Simulation summary

| Crystal | Functional | Remark | Result | observed |
|---|---|---|---|---|
| Ga$_2$AsP(112) [zincblende (110)]/SiC(110) (F$\bar{4}$3m) | r2SCAN+rVV10 with HSE06 band edges | - | valence band offset E$_v$(Ga$_2$AsP) − E$_v$(SiC) 0.99 eV; conduction band offset E$_c$(Ga$_2$AsP) − E$_c$(SiC) 0.53 eV | - |
| ZrSe$_3$(001)/Ba$_3$W$_2$O$_9$(11$\bar{2}$3) | r2SCAN+rVV10 with HSE06 band edges | - | valence band offset E$_v$(ZrSe$_3$) − E$_v$(Ba$_3$W$_2$O$_9$) 1.58 eV; conduction band offset E$_c$(ZrSe$_3$) − E$_c$(Ba$_3$W$_2$O$_9$) -2.40 eV | - |
| NaBr(100)/PtGeSe(010) | r2SCAN+rVV10 with HSE06 band edges | - | valence band offset E$_v$(NaBr) − E$_v$(PtGeSe) -1.80 eV; conduction band offset E$_c$(NaBr) − E$_c$(PtGeSe) 2.64 eV | - |
| Ba$_3$W$_2$O$_9$(01$\bar{1}$2)/Ca$_2$Si(011) | r2SCAN+rVV10 with HSE06 band edges | - | valence band offset E$_v$(Ba$_3$W$_2$O$_9$) − E$_v$(Ca$_2$Si) -3.98 eV; conduction band offset E$_c$(Ba$_3$W$_2$O$_9$) − E$_c$(Ca$_2$Si) 0.26 eV | - |
| SrTiO$_3$(110)/Sr$_3$V$_2$O$_8$(01$\bar{1}$2) | r2SCAN+rVV10 with HSE06 band edges | - | valence band offset E$_v$(SrTiO$_3$) − E$_v$(Sr$_3$V$_2$O$_8$) 0.677 eV; conduction band offset E$_c$(SrTiO$_3$) − E$_c$(Sr$_3$V$_2$O$_8$) -1.22 eV | - |
| InP(100)/cubic CdS(100), coincidence cell 2 | r2SCAN+rVV10 | - | valence band offset E$_v$(InP) − E$_v$(CdS) 0.51 eV | the interface of InP with CdS: valence band offset 0.77 eV (in size, (100) face, crystalline CdS on InP(100), photoemission) |
| I-42d AgAlSe2(101) on F-43m GaSb(100), fit 2 | r2SCAN+rVV10 with HSE06 band edges | - | valence band offset E$_v$(AgAlSe$_2$) − E$_v$(GaSb) -1.31 eV; conduction band offset E$_c$(AgAlSe$_2$) − E$_c$(GaSb) 0.384 eV | - |
| K$_2$Se(111)/trigonal SiO$_2$(10$\bar{1}$0) | r2SCAN+rVV10 with HSE06 band edges | - | valence band offset E$_v$(K$_2$Se) − E$_v$(SiO$_2$) 2.83 eV; conduction band offset E$_c$(K$_2$Se) − E$_c$(SiO$_2$) -2.07 eV | - |
| P63/mmc Zr2N2S(0001) on P42/mnm CoF2(100) | r2SCAN+rVV10 with HSE06 band edges | - | valence band offset E$_v$(Zr$_2$N$_2$S) − E$_v$(CoF$_2$) 1.84 eV; conduction band offset E$_c$(Zr$_2$N$_2$S) − E$_c$(CoF$_2$) -1.70 eV | - |
| I-42d CuGaTe2(103) on I-42d CuInTe2(103), fit 2 | r2SCAN+rVV10 | not checked against measurements | valence band offset E$_v$(CuGaTe$_2$) − E$_v$(CuInTe$_2$) 0.06 eV; conduction band offset E$_c$(CuGaTe$_2$) − E$_c$(CuInTe$_2$) 0.38 eV | - |
| YCuO$_2$(10$\bar{1}$0)/SiO$_2$(110) (I$\bar{4}$2d) | r2SCAN+rVV10 with HSE06 band edges | - | valence band offset E$_v$(YCuO$_2$) − E$_v$(SiO$_2$) 2.92 eV; conduction band offset E$_c$(YCuO$_2$) − E$_c$(SiO$_2$) -0.980 eV | - |
| NiF$_2$(100)/tetragonal ZrO$_2$(100) | r2SCAN+rVV10 with HSE06 band edges | - | valence band offset E$_v$(NiF$_2$) − E$_v$(ZrO$_2$) 0.154 eV; conduction band offset E$_c$(NiF$_2$) − E$_c$(ZrO$_2$) 0.451 eV | - |
| F-43m InAs(110) on P63/mmc Sc2O2S(0001) | r2SCAN+rVV10 with HSE06 band edges | - | valence band offset E$_v$(InAs) − E$_v$(Sc$_2$O$_2$S) 1.23 eV; conduction band offset E$_c$(InAs) − E$_c$(Sc$_2$O$_2$S) -1.73 eV | - |
| Al$_6$Ge$_5$(10$\bar{1}$1)/Ta$_3$N$_5$(001) | r2SCAN+rVV10 with HSE06 band edges | - | valence band offset E$_v$(Al$_6$Ge$_5$) − E$_v$(Ta$_3$N$_5$) 2.03 eV; conduction band offset E$_c$(Al$_6$Ge$_5$) − E$_c$(Ta$_3$N$_5$) 0.597 eV | - |
| YScO$_3$(100)/PbSe(110) | r2SCAN+rVV10 with HSE06 band edges | - | valence band offset E$_v$(YScO$_3$) − E$_v$(PbSe) -2.73 eV | - |
| ferroelectric orthorhombic ZrO$_2$(110)/cubic LaAlO$_3$(110) | r2SCAN+rVV10 with HSE06 band edges | - | valence band offset E$_v$(ZrO$_2$) − E$_v$(LaAlO$_3$) -0.30 eV; conduction band offset E$_c$(ZrO$_2$) − E$_c$(LaAlO$_3$) 0.33 eV | - |